Q: What does r²SCAN+rVV10 give for HgCdP4 (Pc)?
A: The volume of the conventional unit cell is 274.8 Å³ and the number of atoms in the cell is 12.

Task: estimate the PBE result for Sr$_2$Cu$_5$Cd$_5$ (No. 187) (remark: doubtful).
Answer: unit cell volume 254.4 Å³, number of atoms in the cell 12 and volume per atom 21.20 Å³

Task: estimate the RPBE result for SrZn$_2$ (No. 227).
Answer: cell volume V (24 atoms) 570.9 Å³

Task: estimate the PET-OMat-S (machine-learned potential) result for La$_3$FeIn (No. 99).
Answer: unit cell volume (5 atoms) 149.7 Å³

Q: What does TM give for Ta6FeBi2 (P-62m)?
A: The unit-cell volume is 166.5 Å³ and the number of atoms in the cell is 9.

Task: estimate the r2SCAN result for K3IrF6 (P21/c).
Answer: conventional cell volume 337.4 Å³ and number of formula units Z 2

Q: What does PBE give for Rb$_2$MnTe$_2$ (No. 72)?
A: The volume of the unit cell (20 atoms) is 804.0 Å³.

Task: estimate the PET-OMat-S (machine-learned potential) result for Hf$_2$Cr (No. 12).
Answer: unit cell volume (Z = 4) 221.3 Å³

Q: What does LDA give for NiPtAl$_2$ (No. 123)?
A: The unit cell volume (4 atoms) is 51.37 Å³.

Task: estimate the BLYP result for sodium beta-alumina (NaAl$_{11}$O$_{17}$).
Answer: unit cell volume (58 atoms) 640.9 Å³

Q: What does r2SCAN give for Fe$_3$Pd$_2$CuSb$_3$ (No. 6)?
A: The unit cell volume is 300.2 Å³ and the number of formula units Z is 2.

Task: estimate the rVV10 result for MoTe3S8 (R-3m).
Answer: unit-cell volume (hexagonal axes, Z = 3) 883.8 Å³

Q: What does r2SCAN give for Mo$_3$Al$_4$B$_2$ (No. 63)?
A: The unit cell volume (72 atoms) is 925.9 Å³.

Q: What does HSEsol give for Ac$_3$SbSe$_3$ (No. 161)?
A: The unit-cell volume (hexagonal axes) is 1264 Å³, the number of atoms in the cell is 42 and the volume per atom is 30.10 Å³.

Q: What does PBEsol give for CaYAgZn (No. 216)?
A: The volume of the unit cell is 365.7 Å³ and the number of formula units Z is 4.

Q: What does Stillinger-Weber (force field) give for HgZnSeTe (R3m)?
A: The conventional cell volume (hexagonal axes) is 332.3 Å³ and the number of formula units Z is 3.